Calculations on a tetragonal TiBaO₃(100) slab (TiO₂-terminated, with BaO beneath, from the bulk band edges) with r2SCAN yield a surface electron affinity (EA) of 4.42 eV. In the lab, TiBaO3 (P4mm) shows a surface electron affinity of 3.82 eV. Calculations on tetragonal BaTeS₂ (P4mm, no. 99) with PBEsol yield a volume of 27.3 Å3/atom. Calculations on hexagonal CuNiCa₂As₂ (P6̄m2, no. 187) with r2SCAN yield a ρ × λ (worst axis) of 149 ×10⁻¹⁶ Ω m². Calculations on triclinic V₄OF₁₁ (P1, no. 1) with HSE06 yield a largest unsigned sphere-projected magnetic moment among vanadium sites of 1.54 μ_B and a largest unsigned sphere-projected magnetic moment among oxygen sites of 0.17 μ_B.